Calculated properties

[LDA (VWN)] hexagonal InSb (P63/mmc), at 1 GPa (remark: doubtful): mean Fermi velocity = 8.516 10⁵ m/s